{"formula": "SrGa2Sb2O7", "sg": "R32, no. 155", "case": "(01-12) face, half a layer of O termination above Sb", "xc": "DFT-r2SCAN", "outer atoms move out from slab middle (O) [Å]": -1.25}